Crystal & Symmetry & Theory & Result \\
\hline
Sb$_{2}$Te$_{3}$ (antimony tritelluride) & R$\bar{3}$m & PBE+D3 & unit-cell volume (hexagonal axes) 492.6 Å³; number of atoms in the cell 15 \\
GaAlIn3BAs6 & Cm & GAM & conventional cell volume (24 atoms) 609.5 Å³ \\
PtPd2NiSi4 & Pm & MACE-MPA-0 (machine-learned potential) & conventional cell volume 113.9 Å³; number of atoms in the cell 8; volume per atom 14.23 Å³ \\
B4PAs2Sb & R3m & r2SCANh & conventional cell volume (hexagonal axes, 24 atoms) 339.8 Å³ \\
VSrO$_{2}$Se & P4/mmm & DFT-LDA & cell volume (Z = 1) 74.05 Å³ \\
Zn$_{3}$CdSeS$_{2}$Te & Imm2 & r2SCAN meta-GGA & cell volume 764.5 Å³; number of formula units Z 4 \\
PdTe$_{2}$ (palladium ditelluride) & P$\bar{3}$m1 & DFT (PBEsol) & unit-cell volume (3 atoms) 71.68 Å³ \\
CaZrPt6 & P4/mmm & PET-OMat-S (machine-learned potential) & unit cell volume (Z = 1) 135.1 Å³ \\
Pd$_{3}$Cs$_{2}$Se$_{4}$ & R$\bar{3}$m & r2SCAN meta-GGA & unit cell volume (hexagonal axes, 27 atoms) 838.4 Å³; volume per atom 31.05 Å³ \\
MnTe$_{2}$ (manganese ditelluride) & Pa$\bar{3}$ & PET-OMat-S (machine-learned potential) & unit-cell volume (Z = 4) 257.5 Å³; volume per atom 21.46 Å³ \\
AlPb2TaO6 & Pmm2 & DFT (PBE) & volume of the conventional unit cell (10 atoms) 125.7 Å³; volume per atom 12.57 Å³ \\
SbGa$_{4}$As$_{5}$ & I$\bar{4}$ & PET-OMat-S+D3(BJ) (machine-learned potential) & cell volume V 500.0 Å³; number of formula units Z 2; volume per atom 25.00 Å³ \\
AgGeNbO5 & C2/c & r2SCAN meta-GGA & unit cell volume 420.2 Å³; number of atoms in the cell 32 \\
RbTlS$_{2}$O$_{8}$ & R32 & r2SCAN meta-GGA & unit cell volume (hexagonal axes, Z = 3) 538.6 Å³ \\
diaspore (aluminum oxide hydroxide) & Pnma & rev-vdW-DF2 & volume of the conventional unit cell (Z = 4) 119.2 Å³ \\
GeSi$_{2}$O$_{6}$ & C2/c & rigid-ion Morse (force field) & unit cell volume 395.9 Å³; number of formula units Z 4 \\
KBa4P3O & I4/mcm & r2SCAN+D3(BJ)-ATM & unit cell volume (36 atoms) 1048 Å³ \\
NaCuMgSnSe4 & I-4 & DFT (PBEsol) & volume of the unit cell 420.6 Å³; number of atoms in the cell 16; volume per atom 26.29 Å³ \\
Cu$_{3}$PO$_{4}$ (cuprous phosphate) & P$\bar{4}$3m & DFT (PBEsol) & unit cell volume (8 atoms) 87.96 Å³ \\
TaHfC$_{2}$ & R$\bar{3}$m & vdW-DF-cx & volume of the conventional unit cell (hexagonal axes, Z = 3) 139.8 Å³ \\
ZnPb$_{11}$Cs$_{12}$Br$_{24}$Cl$_{12}$ & P1 & HSEsol & unit cell volume (Z = 1) 2166 Å³ \\
MoFeSr$_{2}$Se$_{6}$ & Fm$\bar{3}$m & DFT (PBEsol) & unit cell volume 948.4 Å³; number of formula units Z 4 \\
Ni$_{4}$RhTa & F$\bar{4}$3m & r2SCAN meta-GGA & volume of the conventional unit cell 285.8 Å³; number of atoms in the cell 24 \\
Sn$_{2}$CP$_{4}$ & Aea2 & r2SCAN meta-GGA & unit cell volume 723.8 Å³; number of atoms in the cell 28; volume per atom 25.85 Å³ \\